{"compound": "Zr2Ni2Pd", "space_group": "No. 127", "method": "r2SCAN meta-GGA", "N_4d(E_F) of Zr in states/(eV·Zr atom)": 0.86, "N_3d(E_F) of Ni in states/(eV·Ni atom)": 0.33, "N_4d(E_F) of Pd in states/(eV·Pd atom)": 0.13}
{"compound": "IrCu7", "space_group": "No. 225", "method": "vdW-DF-cx", "electronic density of states near the Fermi level (within about 0.2 eV) [states/eV per atom]": 0.454}
{"compound": "Ag3AlP2", "space_group": "No. 3", "method": "r2SCAN+rVV10", "formation energy per atom [eV per atom]": -0.16}
{"compound": "Mo2O4(P2O7)", "space_group": "Pnma", "method": "r2SCAN meta-GGA", "energy offset between the first and second valence bands [eV]": 0.00}